Computed values

- MgZnTeSe in R3m: r²SCAN+rVV10 slope of E_g versus pressure 85.1 meV/GPa, theoretical hydrostatic deformation potential of the gap (dE_g/dlnV) -4.31 eV, theoretical direct-gap volume deformation potential a_V -4.31 eV, B 50.6 GPa
- Al₇BN₈ in Cm, No. 8, N_B defect: r²SCAN with HSE06 band edges charge-state transition level (2+/+) referenced to the VBM 0.92 eV, charge-state transition level (2+/+) under the CBM 4.17 eV, charge-state transition level (+/0) referenced to the VBM 1.94 eV, charge-state transition level (+/0) under the CBM 3.14 eV, charge-state transition level (0/-) referenced to the VBM 1.98 eV, charge-state transition level (0/-) under the CBM 3.11 eV
- C8H9NO3 in P21: r²SCAN+rVV10 ΔE_hull 275 meV atom⁻¹, cohesive energy (E_coh) 4.83 eV per atom, ρ_calc 1.47 g/cm3
- HoZrSb in I4/mmm, No. 139: r²SCAN+rVV10 reflectance at 450 nm 43 %, reflectance at 550 nm 42 %, reflectance at 633 nm 44 %, reflectance at 650 nm 45 %
- Sc3AlC4 in Immm: r2SCAN meta-GGA (remark: metallic, and in good metals electrons carry most of the heat) Pugh's ductility index (B/G) 1.27, P-wave velocity V_P 9.69 km s⁻¹, transverse sound velocity 6.01 km s⁻¹, Debye sound velocity v_D 6.63 km s⁻¹, Debye temperature θ_D 873 K, minimum lattice thermal conductivity 2.4 W m⁻¹ K⁻¹
- MnSc₂PuO₈ in Cmmm, No. 65: r2SCAN meta-GGA distance between the nearest manganese and oxygen atoms 1.89 angstrom, distance between the nearest plutonium and oxygen atoms 2.00 angstrom, distance between the nearest scandium and oxygen atoms 2.02 angstrom
- marcasite-type FeP2 in Pnnm: r²SCAN+SOC (remark: The undoped crystal's own electrons and holes change the coefficient by 10 μV/K or more up to 10¹⁹ per cm³ at 600 K and up to 10²⁰ at 900 K, and the second set's often at heavier doping and lower temperature too. Those values, of which some even have their sign reversed, hang on the gap, and on giving electrons and holes the same relaxation time. r2SCAN usually makes a gap too narrow. HSE06 gives these bands a gap of 1.54 eV) Seebeck coefficient S_a of the undoped material at 600 K -326 uV/K, Seebeck coefficient S_a of the undoped material at 900 K -291 uV/K, thermoelectric power of the undoped crystal parallel to the b axis at 600 K 113 uV/K, thermoelectric power of the undoped crystal parallel to the b axis at 900 K 115 uV/K, Seebeck coefficient S_c of the undoped material at 600 K -329 uV/K, Seebeck coefficient S_c of the undoped material at 900 K -257 uV/K
- Sc₅CSe₄ in I4/mmm, No. 139: r2SCAN meta-GGA occupation n_3d per Sc atom 1.9, normalized first moment of the occupied Sc 3d projected density of states about E_F -3.14 eV, occupation n_2p per C atom 3.5, normalized first moment of the occupied C 2p projected density of states about E_F -2.30 eV, occupation n_4p per Se atom 4.7, normalized first moment of the occupied Se 4p projected density of states about E_F -4.92 eV